First-principles data

Na4PbO4 (P-1), Al on Pb's site
functional: r²SCAN with HSE06 band edges
zero-phonon line (ZPL) for electron capture at q = 0: 0.62 eV
relaxation energy for electron capture in charge state 0: 0.75 eV
average phonon energy for electron capture in charge state 0: 51 meV
lower bound to the Huang-Rhys S factor for electron capture at a centre in charge state 0: 14.6
classical electron capture barrier ΔEb (initial charge 0): 0.01 eV

hexagonal ordered Mn₂Ga₀.₅Al₀.₅C (P6̄m2, #187)
functional: r2SCAN
average volume of manganese atoms by Bader partitioning: 10.5 Å3
average volume of gallium atoms by Bader partitioning: 16.1 Å3
average volume of aluminum atoms by Bader partitioning: 13.8 Å3
average volume of carbon atoms by Bader partitioning: 9.2 Å3